AM05 gives CsSnClI2 (Pmmm) a cell volume (Z = 1) of 211.9 Å³. PBEsol predicts that N2NbV (P-6m2, hexagonal) has a cell volume (Z = 1) of 37.70 Å³.